Simulation summary

Crystal	Symmetry	Functional	Result
Cs2SnO2	No. 2	GGA-PBEsol	conventional cell volume 543.4 Å³; number of formula units Z 4; volume per atom 27.17 Å³
Mn (manganese)	No. 229	MEAM (force field)	cell volume V (2 atoms) 24.93 Å³
Y6Ru8BiSb	No. 10	PET-OMat-S (machine-learned potential)	unit cell volume 304.7 Å³; number of atoms in the cell 16
GeTiO3	No. 99	GGA-PBE	volume of the unit cell (Z = 1) 66.05 Å³; volume per atom 13.21 Å³
BaAuCu	No. 187	HSE	unit-cell volume (3 atoms) 81.64 Å³
SrHf2O5	No. 1	r²SCAN	unit cell volume (80 atoms) 1101 Å³
HgCd7S6Se2	Cm	GGA-PBE	conventional cell volume 865.0 Å³; number of formula units Z 2; volume per atom 27.03 Å³
PdTiS2	No. 11	r2SCAN+rVV10	cell volume 139.2 Å³; number of atoms in the cell 8
AgF2H	P63/mmc	r²SCAN	conventional cell volume 111.8 Å³; number of formula units Z 2
MoNb2N3	No. 71	GGA-PBE	unit-cell volume (12 atoms) 127.2 Å³
half-Heusler TiPtSn	-	HSE	unit cell volume (12 atoms) 234.5 Å³; volume per atom 19.54 Å³
GaSn2	No. 12	PET-OMat-S (machine-learned potential)	volume of the unit cell (Z = 2) 152.0 Å³